First-principles data

r2SCAN predicts that URu3B2 (space group P6/mmm, No. 191) has a mean net atomic charge of U from Bader analysis of 1.37 e, a mean net atomic charge of Ru from Bader analysis of -0.28 e and a mean net atomic charge of B from Bader analysis of -0.27 e.
r2SCAN predicts that PdCu$_5$Au$_6$ (space group Immm) has a mean net atomic charge of Pd from Bader analysis of -0.05 e, a mean net atomic charge of Cu from Bader analysis of 0.37 e and a mean net atomic charge of Au from Bader analysis of -0.30 e.
r2SCAN gives La$_2$Pd$_2$SbAs (space group P-6m2) a mean net atomic charge of La from Bader analysis of 1.64 e, a mean net atomic charge of Pd from Bader analysis of -0.76 e, a mean net atomic charge of Sb from Bader analysis of -0.74 e and a mean net atomic charge of As from Bader analysis of -1.04 e.
r2SCAN+rVV10 gives Ba$_{10}$N$_5$IBr$_4$ (space group R-3m) a mean net atomic charge of Ba from Bader analysis of 1.34 e, a mean net atomic charge of N from Bader analysis of -1.86 e, a mean net atomic charge of I from Bader analysis of -0.79 e and a mean net atomic charge of Br from Bader analysis of -0.82 e.
r2SCAN gives Mg$_3$Ir$_3$Cu$_2$B (space group P-62m) a mean net atomic charge of Mg from Bader analysis of 1.62 e, a mean net atomic charge of Ir from Bader analysis of -1.23 e, a mean net atomic charge of Cu from Bader analysis of -0.64 e and a mean net atomic charge of B from Bader analysis of 0.12 e.
r2SCAN+rVV10 gives AlTe (space group C2/m) a mean net atomic charge of Te from Bader analysis of -1.35 e.
r2SCAN gives MgAs$_4$ (space group P2$_1$/c) a mean net atomic charge of Mg from Bader analysis of 1.62 e and a mean net atomic charge of As from Bader analysis of -0.41 e.
r2SCAN+U gives CoTiV$_4$O$_{12}$ (space group C2) a mean net atomic charge of Co from Bader analysis of 1.47 e, a mean net atomic charge of Ti from Bader analysis of 2.43 e, a mean net atomic charge of V from Bader analysis of 2.26 e and a mean net atomic charge of O from Bader analysis of -1.08 e.
r2SCAN predicts that Cu$_6$MnTaSe$_8$ (space group F-43m) has a mean net atomic charge of Cu from Bader analysis of 0.40 e, a mean net atomic charge of Mn from Bader analysis of 0.98 e, a mean net atomic charge of Ta from Bader analysis of 1.68 e and a mean net atomic charge of Se from Bader analysis of -0.63 e.
r2SCAN gives MnRh$_5$S (space group P4/mmm) a mean net atomic charge of Mn from Bader analysis of 0.95 e, a mean net atomic charge of Rh from Bader analysis of -0.11 e and a mean net atomic charge of S from Bader analysis of -0.41 e.
r2SCAN+U predicts that K$_6$CuSi$_2$O$_8$ (space group P-1) has a mean net atomic charge of K from Bader analysis of 0.85 e, a mean net atomic charge of Cu from Bader analysis of 1.04 e, a mean net atomic charge of Si from Bader analysis of 3.27 e and a mean net atomic charge of O from Bader analysis of -1.58 e.
r2SCAN+rVV10 gives ZnIn2Te2S2 (space group C2) a mean net atomic charge of Zn from Bader analysis of 0.78 e, a mean net atomic charge of In from Bader analysis of 1.06 e, a mean net atomic charge of Te from Bader analysis of -0.52 e and a mean net atomic charge of S from Bader analysis of -0.92 e.
r2SCAN gives Mg2Ga6Ge (space group Immm) a mean net atomic charge of Mg from Bader analysis of 1.52 e, a mean net atomic charge of Ga from Bader analysis of -0.37 e and a mean net atomic charge of Ge from Bader analysis of -0.81 e.
r2SCAN predicts that ordered Zr$_{0.5}$Ti$_{0.5}$Ir (space group Cmcm) has a mean net atomic charge of Zr from Bader analysis of 1.73 e, a mean net atomic charge of Ti from Bader analysis of 1.60 e and a mean net atomic charge of Ir from Bader analysis of -1.67 e.
r2SCAN+rVV10 predicts that C9H21Cl2N3OPt (space group P-1) has a mean net atomic charge of N from Bader analysis of -1.14 e, a mean net atomic charge of H from Bader analysis of 0.11 e, a mean net atomic charge of Pt from Bader analysis of 0.62 e, a mean net atomic charge of C from Bader analysis of 0.32 e, a mean net atomic charge of O from Bader analysis of -1.25 e and a mean net atomic charge of Cl from Bader analysis of -0.58 e.
r2SCAN predicts that tetragonal AgTaO$_3$ has a mean net atomic charge of Ag from Bader analysis of 0.72 e, a mean net atomic charge of Ta from Bader analysis of 3.06 e and a mean net atomic charge of O from Bader analysis of -1.26 e.
r2SCAN predicts that AgZn$_2$Al (space group Pmmm) has a mean net atomic charge of Ag from Bader analysis of -0.56 e, a mean net atomic charge of Zn from Bader analysis of -0.15 e and a mean net atomic charge of Al from Bader analysis of 0.85 e.
r2SCAN gives Cs$_2$YZn$_3$F$_{12}$ (space group R-3m) a mean net atomic charge of Cs from Bader analysis of 0.95 e, a mean net atomic charge of Y from Bader analysis of 2.39 e, a mean net atomic charge of Zn from Bader analysis of 1.63 e and a mean net atomic charge of F from Bader analysis of -0.76 e.
r2SCAN+U gives CrV$_5$(PO$_4$)$_6$ (space group P1) a mean net atomic charge of Cr from Bader analysis of 2.00 e, a mean net atomic charge of V from Bader analysis of 2.06 e, a mean net atomic charge of P from Bader analysis of 3.90 e and a mean net atomic charge of O from Bader analysis of -1.49 e.
r2SCAN gives CaAu$_2$AlSi (space group I-4m2) a mean net atomic charge of Ca from Bader analysis of 1.46 e, a mean net atomic charge of Au from Bader analysis of -1.85 e, a mean net atomic charge of Al from Bader analysis of 1.86 e and a mean net atomic charge of Si from Bader analysis of 0.37 e.
r2SCAN gives GaF$_3$ (space group Cmcm) a mean net atomic charge of Ga from Bader analysis of 2.25 e and a mean net atomic charge of F from Bader analysis of -0.75 e.
r2SCAN predicts that Ce$_4$CO$_3$ (space group R-3m) has a mean net atomic charge of Ce from Bader analysis of 1.57 e, a mean net atomic charge of C from Bader analysis of -1.92 e and a mean net atomic charge of O from Bader analysis of -1.45 e.
r2SCAN gives Nb$_2$Pd$_9$Sb (space group P4/mmm) a mean net atomic charge of Nb from Bader analysis of 1.50 e, a mean net atomic charge of Pd from Bader analysis of -0.37 e and a mean net atomic charge of Sb from Bader analysis of 0.33 e.
r2SCAN gives BaHg$_2$TcF$_8$ (space group P-1) a mean net atomic charge of Ba from Bader analysis of 1.77 e, a mean net atomic charge of Hg from Bader analysis of 0.73 e, a mean net atomic charge of Tc from Bader analysis of 2.40 e and a mean net atomic charge of F from Bader analysis of -0.70 e.
r2SCAN+rVV10 predicts that La$_4$BiNS$_2$ (space group Cmcm) has a mean net atomic charge of La from Bader analysis of 1.62 e, a mean net atomic charge of Bi from Bader analysis of -1.69 e, a mean net atomic charge of N from Bader analysis of -1.70 e and a mean net atomic charge of S from Bader analysis of -1.54 e.
r2SCAN gives YPd7Ge2 (space group I4/mmm) a mean net atomic charge of Y from Bader analysis of 1.75 e, a mean net atomic charge of Pd from Bader analysis of -0.39 e and a mean net atomic charge of Ge from Bader analysis of 0.49 e.
r2SCAN gives Sr$_3$Ag$_8$ (space group Immm) a mean net atomic charge of Sr from Bader analysis of 1.41 e and a mean net atomic charge of Ag from Bader analysis of -0.53 e.
r2SCAN predicts that La$_2$Rh$_3$ZnSb$_4$ (space group P-4m2) has a mean net atomic charge of La from Bader analysis of 1.57 e, a mean net atomic charge of Rh from Bader analysis of -0.91 e, a mean net atomic charge of Zn from Bader analysis of 0.17 e and a mean net atomic charge of Sb from Bader analysis of -0.15 e.
r2SCAN predicts that FeRh$_5$Al$_6$ (space group Immm) has a mean net atomic charge of Fe from Bader analysis of -1.43 e, a mean net atomic charge of Rh from Bader analysis of -2.20 e and a mean net atomic charge of Al from Bader analysis of 2.07 e.
r2SCAN predicts that CoPd$_{12}$In$_3$ (space group P4/mmm) has a mean net atomic charge of Co from Bader analysis of 0.57 e, a mean net atomic charge of Pd from Bader analysis of -0.26 e and a mean net atomic charge of In from Bader analysis of 0.85 e.
r2SCAN+rVV10 gives Pa$_2$SeCl$_8$ (space group C2/m) a mean net atomic charge of Pa from Bader analysis of 2.57 e, a mean net atomic charge of Se from Bader analysis of -0.83 e and a mean net atomic charge of Cl from Bader analysis of -0.54 e.
r2SCAN gives raspite-type PbWO$_4$ a mean net atomic charge of Pb from Bader analysis of 1.54 e, a mean net atomic charge of W from Bader analysis of 3.06 e and a mean net atomic charge of O from Bader analysis of -1.15 e.